At the HSE06 level, Al2IrRu3Ti2 in P4/mmm shows a cell volume V (Z = 1) of 109.8 Å³ and a volume per atom of 13.73 Å³.